Calculated properties

Compound	Space group	Theory	Remark	Result
Co3SnGe2	P6/mmm	MS0	-	cell volume 84.19 Å³; number of formula units Z 1; volume per atom 14.03 Å³
Al7Zn2Ti2	C2/m	r²SCAN	-	conventional cell volume (Z = 2) 356.8 Å³; volume per atom 16.22 Å³
Pt4Pd4MgCd	C2/m	PBEsol	doubtful: it relaxed to a cell whose proportions differ from the given one's by over 8%	unit cell volume (20 atoms) 303.8 Å³
Cs2PbSnIBr5	Pmmm	PBEsol	-	cell volume (Z = 1) 407.6 Å³; volume per atom 40.76 Å³
BiNaO2	P21/m	PBE	doubtful	unit cell volume 153.2 Å³; number of atoms in the cell 8; volume per atom 19.16 Å³
germanium monotelluride (GeTe)	F-43m	PET-OMAD-S (machine-learned potential)	-	volume of the unit cell 288.8 Å³; number of atoms in the cell 8; volume per atom 36.09 Å³
guanajuatite (bismuth(III) selenide)	-	r2SCAN+rVV10	-	cell volume (20 atoms) 568.8 Å³; volume per atom 28.44 Å³
Zn4Sc2MgCa	R-3m	PBEsol	-	cell volume (hexagonal axes) 452.2 Å³; number of formula units Z 3
Sr4BaN2S2	C2/m	PBEsol+D3	-	unit-cell volume (Z = 2) 448.6 Å³
Ni9TiSc2	P4/mmm	r²SCAN	-	volume of the conventional unit cell 144.4 Å³; number of formula units Z 1
Pu2SrLiN4	Cmcm	r²SCAN	-	volume of the conventional unit cell 457.6 Å³; number of atoms in the cell 32
Ga3NiSc3Ge2	P-62m	r2SCAN+rVV10	-	volume of the unit cell (9 atoms) 149.3 Å³; volume per atom 16.59 Å³
sulvanite-type copper niobium sulfide	-	MACE-MPA-0 (machine-learned potential)	-	unit cell volume 170.8 Å³; number of atoms in the cell 8
Hf3Se5Te	R3	HSE06+D3	-	cell volume V (hexagonal axes) 716.7 Å³; number of formula units Z 3
Ir8NbTa3	P1	r²SCAN	-	cell volume (12 atoms) 184.6 Å³
ZnRuLaB2	I-4m2	r2SCAN+rVV10	-	unit cell volume (Z = 2) 149.7 Å³
NiTiCs2H6	P4/mmm	r2SCAN+rVV10	-	unit cell volume (Z = 1) 133.8 Å³
GaTiPt	P63/mmc	MACE-MPA-0 (machine-learned potential)	-	conventional cell volume 94.17 Å³; number of formula units Z 2; volume per atom 15.69 Å³
MgCdTe2	P3m1	PET-OMat-S (machine-learned potential)	-	unit cell volume (4 atoms) 141.7 Å³
AgCo2Hf	P4/mmm	r²SCAN	-	unit-cell volume 56.55 Å³; number of atoms in the cell 4
LiBa4Nb3O12	R3m	r²SCAN	-	conventional cell volume (hexagonal axes, 60 atoms) 850.2 Å³
Ti18C15N	C2/m	r²SCAN	-	unit cell volume 729.0 Å³; number of formula units Z 2
Gd3Co4Ge4	I-43m	r²SCAN	-	unit-cell volume (Z = 2) 382.6 Å³; volume per atom 17.39 Å³
AlZn2AgTe4	I-42m	HSE06+D3	-	cell volume V 453.9 Å³; number of formula units Z 2